Calculations on MgGa2Te4 (R-3m, No. 166) with r²SCAN+rVV10 yield a layer exfoliation energy of 15.1 meV Å⁻², an energy cost per atom of exfoliating a layer of 33 meV atom⁻¹ and an exfoliation energy relative to a lower-energy bulk stacking of 15.4 meV Å⁻².

With r²SCAN+rVV10, we obtain for rhombohedral Bi2Se3 (R-3m, No. 166) a layer exfoliation energy of 18.5 meV Å⁻² and an exfoliation energy without dispersion correction of 4.2 meV Å⁻².

With r²SCAN+rVV10, we obtain for AgP15 (P-1) a layer exfoliation energy of 24.9 meV Å⁻², an energy cost per atom of exfoliating a layer of 47 meV atom⁻¹, an IE (monolayer) of 5.39 eV and a monolayer EA of 4.05 eV.

Calculations on 2H-WS2 with r²SCAN+rVV10 yield a layer exfoliation energy of 22.8 meV Å⁻² and an exfoliation energy without dispersion correction of 3.29 meV Å⁻².

With r²SCAN+rVV10, we obtain for Ra5Hg3Sb (Cmmm, No. 65) a layer exfoliation energy of 37.6 meV Å⁻² and an exfoliation energy without dispersion correction of 28.2 meV Å⁻².